At the PET-OMat-S (machine-learned potential) level, Pb2 S1 Se1 [R-3m] shows a cell volume V (hexagonal axes) of 342.2 Å³ and a number of formula units Z of 3. According to CHGNet 0.3.0 (machine-learned potential), B3 ZnO has a cell volume V (Z = 4) of 99.24 Å³ and a volume per atom of 12.41 Å³. According to PET-MAD-S 1.6 (machine-learned potential), N2 Sn1 Zn1 [P-6m2] has a unit cell volume (4 atoms) of 51.12 Å³. According to PBEsol+D3(BJ), Ba1 Se3 [Aea2] has a unit cell volume of 458.7 Å³ and a number of atoms in the cell of 16. At the r2SCAN meta-GGA level, As1 B6 P5 [Cm] shows a unit-cell volume of 287.1 Å³ and a number of atoms in the cell of 24. According to DFT (PBEsol), Al1 C4 Ga3 Lu4 [Cm] has a unit-cell volume of 353.1 Å³ and a number of formula units Z of 2. At the SevenNet-0 (machine-learned potential) level, Ge4 Sc1 V1 [F222] shows a cell volume V (24 atoms) of 396.7 Å³. At the DFT (PBE) level, HoFeGa [Pnma] shows a volume of the unit cell of 220.9 Å³, a number of atoms in the cell of 12 and a volume per atom of 18.41 Å³. According to HSE06+D3, beta-K<sub>2</sub>SO<sub>4</sub> has a unit cell volume of 417.5 Å³, a number of formula units Z of 4 and a volume per atom of 14.91 Å³. At the DFT (PBEsol) level, beta-Ge3N4 [P63/m] shows a cell volume of 173.0 Å³ and a number of formula units Z of 2. According to r2SCAN meta-GGA, Mo1 N4 Ti2 [Cmcm] has a unit cell volume (84 atoms) of 882.8 Å³. According to r2SCAN-L, VPtGa2 [P4/mmm] has a unit cell volume of 58.07 Å³, a number of atoms in the cell of 4 and a volume per atom of 14.52 Å³. At the rVV10 level, Se2 Te2 Ti1 Zr1 [Pm] shows a cell volume V of 325.4 Å³, a number of formula units Z of 2 and a volume per atom of 27.11 Å³. At the DFT-LDA level, Ca1 Mg1 Sb1 [I4/mmm] shows a cell volume (12 atoms) of 303.2 Å³. According to r2SCAN+U, PbMo3O6(PO4)2 [P21/m] has a cell volume (40 atoms) of 533.6 Å³. According to r2SCAN+U+rVV10, Cl4 Mn1 Zn1 [P2/m] has a unit cell volume of 131.5 Å³ and a number of atoms in the cell of 6. At the PBE+D4 level, Al3 Ga4 N4 Sb3 [Cm] shows a volume of the unit cell (28 atoms) of 464.9 Å³ and a volume per atom of 16.60 Å³. At the DFT (PBEsol) level, InScTi2Ag2 [I4mm] shows a cell volume (24 atoms) of 434.7 Å³. According to CHGNet 0.3.0 (machine-learned potential), Cd3 Mg1 O8 Zn4 [P3m1] has a conventional cell volume of 224.9 Å³ and a number of formula units Z of 1. At the r2SCAN meta-GGA level, Fe1 Re1 Si1 [Pm] shows a unit cell volume (Z = 4) of 153.7 Å³. At the MACE-MPA-0 (machine-learned potential) level, Cd3 Cu1 Rh1 Y3 Zn1 [P-62c] shows a unit cell volume (Z = 2) of 388.3 Å³. According to rev-vdW-DF2, In1 O3 P1 [R3m] has a unit-cell volume (hexagonal axes, Z = 3) of 178.8 Å³. At the PET-MAD-S 1.6 (machine-learned potential) level, Ca2 Mg1 S3 [P-3m1] shows a conventional cell volume of 127.4 Å³ and a number of atoms in the cell of 6. At the vdW-DF3-opt2 level, monoclinic CrS shows a cell volume V (8 atoms) of 110.6 Å³. According to r2SCAN meta-GGA, Ca2 O4 Zr1 [Pbam] has a unit-cell volume of 185.2 Å³, a number of atoms in the cell of 14 and a volume per atom of 13.23 Å³. At the revPBE+D3 level, alpha-K<sub>2</sub>Hg<sub>3</sub>Sn<sub>2</sub>S<sub>8</sub> shows a unit cell volume (60 atoms) of 1598 Å³. At the r2SCAN meta-GGA level, Gd6 Ni1 Te2 [P-62m] shows a unit cell volume (9 atoms) of 247.5 Å³ and a volume per atom of 27.50 Å³. At the MS0 level, C1 Ge2 Si1 Sn4 [Amm2] shows a unit cell volume of 400.3 Å³, a number of atoms in the cell of 16 and a volume per atom of 25.02 Å³. According to PET-MAD-S 1.6 (machine-learned potential), Be1 S3 Te1 Zn3 [R3m] has a conventional cell volume (hexagonal axes) of 485.6 Å³ and a number of atoms in the cell of 24. According to LAK, Ga1 In3 P4 [P-43m] has a unit cell volume of 201.4 Å³ and a number of formula units Z of 1. According to DFT (PBEsol), Au3 Li1 O2 [R-3m] has a unit cell volume (hexagonal axes) of 284.7 Å³ and a number of formula units Z of 3. At the r2SCAN meta-GGA level, As4 Hg1 In4 Se1 [R3m] shows a conventional cell volume (hexagonal axes) of 861.3 Å³ and a number of atoms in the cell of 30.